With r2SCAN+rVV10, we obtain for the potassium sodium beryllium fluoride KNaBe₂F₆ (space group C2/c) a magnetic moment per formula unit of 0.00 μB.
Calculations on zircon-type erbium vanadate with r²SCAN (remark: 4f moments left out) yield a magnetic moment per formula unit of 0.00 μB.
With r2SCAN+rVV10, we obtain for CsNiI3 (space group P63/mmc) a magnetic moment per formula unit of 0.00 μB.
Calculations on AlB2-type manganese diboride with r²SCAN yield a magnetic moment per formula unit of 0.00 μB.
With PBE, we obtain for Ti2Pd3Ni3 (space group P63/mmc) a magnetic moment per formula unit of 0.00 μB.
With r²SCAN, we obtain for elpasolite cesium lanthanum lithium bromide a magnetic moment per formula unit of 0.00 μB.
Calculations on the sodium iron aluminum oxide Na₂FeAlO₄ (space group Pc) with r2SCAN+U yield a magnetic moment per formula unit of 0.00 μB.
With r²SCAN, we obtain for the lutetium nitride Lu₂N (space group R3̄m) (remark: the magnetic order is undecided) a magnetic moment per formula unit of 0.00 μB.
With r²SCAN, we obtain for Cs₂NaGdH₂F₄ (space group P3̄m1) (remark: the magnetic order is undecided) a magnetic moment per formula unit of 7.0 μB.
With PBEsol, we obtain for the manganese gallium germanide Mn₆GaGe (space group P6̄m2) a magnetic moment per formula unit of 7.45 μB.
Calculations on Ac₄IrCSeI (space group Pm) with r²SCAN yield a magnetic moment per formula unit of 0.00 μB.
With r²SCAN, we obtain for aluminium monosulfide (AlS) (space group P2/m) a magnetic moment per formula unit of 0.00 μB.
With MS1, we obtain for the Cr-Pd compound CrPd₄ (space group I4/m) (remark: not the ground state) a magnetic moment per formula unit of 3.33 μB.
Calculations on Th2BeAlSi2 (space group P-6m2) with r²SCAN yield a magnetic moment per formula unit of 0.00 μB.
With r²SCAN, we obtain for VCoNi2 (space group Cmcm) a magnetic moment per formula unit of 0.00 μB.
With optB86b-vdW, we obtain for H₄MnO₂Br₂ (space group C2/m) (remark: not the ground state) a magnetic moment per formula unit of 5.00 μB.
With r2SCAN+U, we obtain for Sr₂CoGe₂O₇ (space group C2/c) a magnetic moment per formula unit of 0.00 μB.
With r²SCAN, we obtain for the barium chromium oxide Ba₅Cr₂O₇ (space group Immm) a magnetic moment per formula unit of 0.00 μB.
Calculations on the lanthanum ruthenium manganese oxide La₂RuMnO₆ (space group Fm3̄m) with PBE (remark: another spin order may be lower) yield a magnetic moment per formula unit of 4.03 μB.
With MS-B86bl, we obtain for the Er-Ti-Ga compound ErTi₂Ga₄ (space group I4/mmm) (remark: other calculations of this phase find no net moment) a magnetic moment per formula unit of 2.85 μB.
Calculations on K2Dy4Cu4S9 (space group C2/m) with r2SCAN+rVV10 (remark: 4f moments left out) yield a magnetic moment per formula unit of 0.00 μB.
With r2SCAN+SOC, we obtain for the Mn-Pt-Ni compound MnPtNi₄ (space group P2/m) (remark: another spin order may be lower) a magnetic moment per formula unit of 6.91 μB.
With PBEsol, we obtain for LiPt (space group P-6m2) a magnetic moment per formula unit of 0.00 μB.
Calculations on Li₃Ta₈Ir₈Al₃Sn₅ (space group Pmm2) with PBEsol yield a magnetic moment per formula unit of 0.00 μB.
Calculations on BaBe4As2Se2 (space group Amm2) with rev-vdW-DF2 yield a magnetic moment per formula unit of 0.00 μB.
With r²SCAN, we obtain for the Zr-Ti-Ni compound ZrTi₅Ni₆ (space group Cmmm) a magnetic moment per formula unit of 0.00 μB.
With r²SCAN, we obtain for the Ag-Zn compound Ag₂Zn₇ (space group Cmcm) a magnetic moment per formula unit of 0.00 μB.
With r²SCAN, we obtain for Zr₃US₄Se₄ (space group Pm) (remark: another spin order may be lower) a magnetic moment per formula unit of 2.00 μB.
Calculations on the Sr-Cu-In compound Sr₆Cu₂In (space group Immm) with r²SCAN yield a magnetic moment per formula unit of 0.42 μB.
Calculations on HgF2 (space group Cmce) with r²SCAN yield a magnetic moment per formula unit of 0.00 μB.
Calculations on FeCl2 (space group R-3m) with LDA (remark: other calculations of this phase find no net moment) yield a magnetic moment per formula unit of 4.00 μB.
Calculations on the Pu-In compound PuIn₂ (space group Cmmm) with HSE06 (remark: not the ground state) yield a magnetic moment per formula unit of 0.00 μB.